Q: What does LDA give for Mg2GeO4 in I-42d?
A: The unit cell volume is 303.4 Å³ and the number of atoms in the cell is 28.

Q: What does SevenNet-l3i5 (machine-learned potential) give for TiZrSi₂ in Pmn2₁, orthorhombic?
A: The unit cell volume is 131.8 Å³ and the number of formula units Z is 2.

Q: What does r²SCAN-L give for ZrRuCoGe in F-43m?
A: The unit cell volume is 237.6 Å³ and the number of formula units Z is 4.

Q: What does MACE-MPA-0 (machine-learned potential) give for NbLa₃O₇ in Cmcm, orthorhombic?
A: The unit cell volume is 670.0 Å³, the number of formula units Z is 4 and the volume per atom is 15.23 Å³.

Task: estimate the BLYP result for otavite (CdCO₃) in R3̄c, rhombohedral.
Answer: unit cell volume (hexagonal axes, 30 atoms) 371.4 Å³

Task: estimate the RPBE result for Pb₂Pd in I4/mcm, tetragonal.
Answer: unit cell volume 303.2 Å³, number of atoms in the cell 12 and volume per atom 25.27 Å³

Q: What does MACE-MPA-0 (machine-learned potential) give for rock-salt LaSb in Fm-3m?
A: The unit cell volume (8 atoms) is 282.8 Å³.

Q: What does r²SCAN give for FeMn₃Se₅ in P1, triclinic?
A: The unit cell volume (Z = 1) is 223.8 Å³.

Task: estimate the r²SCANh result for BaPdS2 in Cmcm.
Answer: unit cell volume 413.1 Å³ and number of formula units Z 4

Task: estimate the PET-OMAD-S (machine-learned potential) result for NbP in P6̄m2, hexagonal.
Answer: unit cell volume (Z = 1) 31.07 Å³ and volume per atom 15.53 Å³

Task: estimate the PBEsol result for AlCu in P2/m, monoclinic.
Answer: unit cell volume (2 atoms) 26.04 Å³

Q: What does MACE-MPA-0 (machine-learned potential) give for CuScOS in R3̄m, rhombohedral?
A: The unit cell volume (hexagonal axes, Z = 6) is 331.9 Å³ and the volume per atom is 13.83 Å³.